HSE gives Cs2PSe5 [No. 2] an electron complexity factor (HSE06) of 1.8, a HSE06 conduction-band effective mass in the light-mass direction of 0.56 m0, a maximum eigenvalue of the electron effective mass tensor at the HSE06 level of 9.11 m0, a smallest HSE06-calculated vertical energy difference between the electron band and the next band near the CB edge of 0.42 eV, an assured HSE06 conduction-band complexity factor of 1.7 and an assured electron density-of-states effective mass (HSE06) of 1.57 m0. HSE predicts that O6Sn2Ti [No. 136] has an electron complexity factor (HSE06) of 1.1, a HSE06 conduction-band effective mass in the light-mass direction of 0.55 m0, a maximum eigenvalue of the electron effective mass tensor at the HSE06 level of 1.57 m0, a smallest HSE06-calculated vertical energy difference between the electron band and the next band near the CB edge of 0.96 eV, an assured HSE06 conduction-band complexity factor of 1.1 and an assured electron density-of-states effective mass (HSE06) of 1.05 m0.